{"formula": "Sc3Cu3SiGe2", "sg": "P-62m", "xc": "r2SCAN+D3(BJ)", "average DOS within approximately ±0.2 eV of the Fermi level [states/eV per atom]": 0.155}
{"formula": "Hf5Mg", "sg": "P4/mmm", "xc": "r2SCAN", "average DOS within approximately ±0.2 eV of the Fermi level [states/eV per atom]": 1.006}
{"formula": "vanadium(IV) sulfide", "sg": "R-3m", "case": "-0.8% (0001) biaxial strain", "xc": "LDA", "average DOS within approximately ±0.2 eV of the Fermi level [states/eV per atom]": 0.719, "mean Fermi speed [10⁵ m/s]": 3.134, "maximum atom-resolved spin moment [Bohr magnetons]": 0.000, "strain energy [meV atom⁻¹]": 1.347, "mean in-plane stress (negative in compression) [GPa]": -1.807}
{"formula": "RuRhCo6", "sg": "Pmm2", "case": "under biaxial strain of +2% in the (001) plane, other dimensions fixed", "xc": "PBEsol", "average DOS within approximately ±0.2 eV of the Fermi level [states/eV per atom]": 1.192, "spin polarisation in the vicinity of the Fermi level [%]": -14.34, "maximum atom-resolved spin moment [Bohr magnetons]": 1.681, "mean in-plane stress (negative in compression) [GPa]": 10.24}
{"formula": "Sn2Cd3SeTe4", "sg": "I4mm", "xc": "HSE06", "average DOS within approximately ±0.2 eV of the Fermi level [states/eV per atom]": 0.138}
{"formula": "La3AlO", "sg": "Pm-3m", "xc": "HISS", "average DOS within approximately ±0.2 eV of the Fermi level [states/eV per atom]": 0.462}
{"formula": "Mn3FeAl4", "sg": "P4/mmm", "xc": "r2SCAN", "remark": "doubtful: it relaxed to a cell whose proportions differ from the given one's by over 8%", "average DOS within approximately ±0.2 eV of the Fermi level [states/eV per atom]": 0.554, "spin polarisation in the vicinity of the Fermi level [%]": -48.69, "modulus of rigidity (Hill average) [GPa]": 62.92, "VRH-averaged elastic modulus E [GPa]": 157.5, "single-crystal elastic constant C11 [GPa]": 242.3, "single-crystal elastic constant C12 [GPa]": 84.41}
{"formula": "Fe2Al", "sg": "I4_1/amd", "case": "(001) slab, thickness t = 16.7 Å", "xc": "PBEsol+SOC", "average DOS within approximately ±0.2 eV of the Fermi level [states/eV per atom]": 0.811, "maximum atom-resolved spin moment [Bohr magnetons]": 2.262, "maximum absolute m_orb over all atomic sites [Bohr magnetons]": 0.066}
{"formula": "MoNi", "sg": "Pmma", "case": "sheared by +4.5% between the [001] and [100] axes", "xc": "HSE06", "average DOS within approximately ±0.2 eV of the Fermi level [states/eV per atom]": 0.622, "mean Fermi speed [10⁵ m/s]": 4.168, "strain energy [meV atom⁻¹]": 10.46, "shear stress τ [GPa]": 5.770}
{"formula": "Sc4AgNi2Cd", "sg": "R-3m", "xc": "BLYP", "average DOS within approximately ±0.2 eV of the Fermi level [states/eV per atom]": 0.784}
{"formula": "ZrTa2C", "sg": "Cmmm", "case": "(100) slab, thickness t = 9.6 Å", "xc": "r2SCAN", "average DOS within approximately ±0.2 eV of the Fermi level [states/eV per atom]": 0.638}
{"formula": "Zr3BN", "sg": "R32", "xc": "PBEsol", "average DOS within approximately ±0.2 eV of the Fermi level [states/eV per atom]": 0.595, "modulus of rigidity (Hill average) [GPa]": 84.92, "VRH-averaged elastic modulus E [GPa]": 218.4, "single-crystal elastic constant C11 [GPa]": 277.4, "single-crystal elastic constant C12 [GPa]": 116.2, "single-crystal elastic constant C13 [GPa]": 117.7}